Computed values

Ca$_2$Mg$_{17}$ (R$\bar{3}$m, no. 166) by DFT-r2SCAN → ρ 1.73 g/cc, energy relative to competing phases 14 meV/atom, atomisation energy per atom 1.78 eV/atom, DOS at the Fermi level 0.44 per eV per atom
BaMg(CO$_3$)$_2$ (R$\bar{3}$, no. 148) by DFT-r2SCAN → ρ 3.84 g/cc, energy relative to competing phases 2 meV/atom, atomisation energy per atom 5.93 eV/atom [observed: BaMg(CO3)2 (norsethite, R32): density = 3.838 g/cm³ (powder, X-ray density)]
t-Na$_3$PS$_4$ by DFT-r2SCAN → ρ 2.22 g/cc, energy relative to competing phases -46 meV/atom, atomisation energy per atom 3.36 eV/atom [observed: Na3PS4 (cubic, I-43m): density = 2.2 g/cm³ (approximate value)]
Au$_4$BiPb (F$\bar{4}$3m, no. 216) by DFT-r2SCAN → ρ 15.36 g/cc, mean nearest-neighbour distance 3.007 Å, lattice parameter a 8.044 Å, average distance from Pb to its 16 nearest neighbors 3.372 Å, average distance from Bi to its 16 nearest neighbors 3.372 Å
Ca$_2$TiGeO$_6$ (P2$_1$/c, no. 14) by DFT-r2SCAN → ρ 4.58 g/cc, energy relative to competing phases 20 meV/atom, atomisation energy per atom 5.95 eV/atom
Ba2La2ZnW2O12 (R-3) by DFT-r2SCAN → ρ 7.60 g/cc, energy relative to competing phases 4 meV/atom, atomisation energy per atom 6.31 eV/atom
Ca2PCl (R-3m) by DFT-r2SCAN → ρ 2.39 g/cc, energy relative to competing phases 15 meV/atom, atomisation energy per atom 4.15 eV/atom
rutile CrO$_2$ (P4$_2$/mnm, no. 136) by DFT-PBE → ρ 4.83 g/cc, energy relative to competing phases -30 meV/atom, atomisation energy per atom 5.36 eV/atom, DOS at the Fermi level 0.21 per eV per atom [observed: density = 4.8 g/cm³ (powder), cohesive energy = 5.16 eV per atom]